Simulation summary

formula & space group & method & remark & net magnetic moment [μB/formula unit] \\
\hline
HoAuTeS & P3m1, trigonal & r2SCAN+rVV10 & 4f moments left out & 0.00 \\
Fe3Ge & Pm-3m & DFT-PBEsol & - & 6.24 \\
FeIr$_{3}$Rh & Cm, monoclinic & DFT-PBEsol & not the ground state & 2.64 \\
Co$_{4}$NiRh & P$\bar{6}$, hexagonal & DFT (r2SCAN) & - & 8.83 \\
Ag$_{3}$TaS$_{4}$ & P$\bar{4}$3n, cubic & DFT (r2SCAN) & - & 0.00 \\
Co$_{7}$Ir & I4/mmm, tetragonal & DFT (r2SCAN) & another spin order may be lower & 14.10 \\
Li$_{2}$Zn$_{3}$SnS$_{6}$ & P$\bar{4}$2$_{1}$m, tetragonal & DFT (r2SCAN) & - & 0.00 \\
Li$_{2}$V$_{6}$TlO$_{12}$ & P$\bar{3}$, trigonal & DFT (r2SCAN) & another spin order may be lower & 9.01 \\
ZrV$_{2}$SeS$_{5}$ & Cm, monoclinic & rev-vdW-DF2 & another spin order may be lower & 1.97 \\
CdGe$_{2}$Se & Pmn2$_{1}$, orthorhombic & hybrid DFT (HSE06) & - & 0.00 \\
MnVAsO$_{6}$ & P$\bar{3}$1c, trigonal & r2SCAN+U & - & 5.00 \\
NiIn2AlO6 & R3 & r2SCAN-L & another spin order may be lower & 1.0 \\
Li$_{2}$BeSiO$_{4}$ & Pc, monoclinic & DFT (r2SCAN) & - & 0.00 \\
Cd3Cu4O7 & Imm2 & DFT (r2SCAN) & another spin order may be lower & 0.73 \\
Na$_{2}$Zn$_{2}$AsP & P$\bar{6}$m2, hexagonal & r2SCAN+rVV10 & - & 0.00 \\
SrNi$_{2}$Si & P6$_{3}$/mmc, hexagonal & r2SCAN+rVV10 & - & 0.00 \\
SrCu$_{2}$Ge$_{2}$ & I4/mmm, tetragonal & DFT (r2SCAN) & - & 0.00 \\
V2O5 & I213 & r2SCAN+U & - & 0.00 \\
EuCuOSe & P4/nmm, tetragonal & DFT (r2SCAN) & - & 6.16 \\
GeTe$_{2}$O$_{8}$ & Cc, monoclinic & r2SCAN+rVV10 & - & 0.00 \\
HfNbCrN$_{3}$ & C2/m, monoclinic & DFT (r2SCAN) & not the ground state & 2.42 \\
Cr$_{2}$BeB$_{2}$ & P4/mbm, tetragonal & DFT (r2SCAN) & - & 2.0 \\
Rb$_{2}$NiBi$_{2}$ & Cmcm, orthorhombic & DFT-PBE & - & 0.07 \\
LiMg5Ga3 & P63/mcm & DFT (r2SCAN) & - & 0.00 \\